With r2SCAN, we obtain for Mg3Pd4Bi in R-3m a volumetric mass density of 8.62 g/cm³, a decomposition energy ΔEd (compound minus competing phases) of 29 meV/atom, a cohesive energy per atom of 3.56 eV atom⁻¹ and a DOS at the Fermi level of 0.28 per eV per atom.
Calculations on rhombohedral Ba₂SmBiO₆ in R-3, #148 with r2SCAN yield a shortest Bi–O distance of 2.10 Å, a shortest Sm–O distance of 2.29 Å and a shortest Ba–O distance of 2.75 Å.
With r2SCAN, we obtain for AsS2 in P21 (remark: signs depend on the cell's orientation) a frequency-doubling coefficient d22 of 35.8 pm/V, a frequency-doubling coefficient d16 of 1.52 pm/V, a frequency-doubling coefficient d14 of 1.38 pm/V and a frequency-doubling coefficient d23 of -0.08 pm/V.
With r2SCAN, we obtain for orthorhombic Lu₇YO₁₂ in I2₁2₁2₁, #24 an electron band mass of 0.46 m_0.